Simulation summary

| compound | space group | method | remark | bulk modulus divided by modulus of rigidity | longitudinal elastic wave velocity (vl) [km s⁻¹] | speed of sound (transverse waves) [km s⁻¹] | average sound velocity [km s⁻¹] | ΘD [K] | minimal lattice thermal conductivity (k_min) [W m-1 K-1] |
|---|---|---|---|---|---|---|---|---|---|
| UNiAl | P-62m | DFT-r2SCAN | metallic, and in good metals electrons carry most of the heat | 2.15 | 4.22 | 2.26 | 2.52 | 289 | 0.72 |
| TbNiZn | P-62m | DFT-r2SCAN | metallic, and in good metals electrons carry most of the heat | 2.91 | 3.94 | 1.91 | 2.15 | 246 | 0.64 |
| CaHfAsP | R3m | DFT-r2SCAN | metallic, and in good metals electrons carry most of the heat | 1.43 | 5.10 | 3.07 | 3.40 | 362 | 0.80 |
| Ti4MoMn5 | P4/mmm | DFT-r2SCAN | metallic, and in good metals electrons carry most of the heat | 1.81 | 6.13 | 3.46 | 3.85 | 483 | 1.3 |
| Cr4InAlC2 | P-6m2 | DFT-r2SCAN | metallic, and in good metals electrons carry most of the heat | 1.35 | 6.21 | 3.79 | 4.19 | 535 | 1.4 |
| C12H7N2O7Pr | Cc | r2SCAN+rVV10 | - | 2.47 | 4.71 | 2.41 | 2.70 | 373 | 1.1 |
| Ti3WMn2 | P4/mmm | DFT-r2SCAN | metallic, and in good metals electrons carry most of the heat | 1.97 | 4.73 | 2.60 | 2.90 | 347 | 0.89 |
| CaTi2O4 | Cmcm | r2SCAN+U | - | 1.80 | 8.46 | 4.77 | 5.31 | 710 | 2.0 |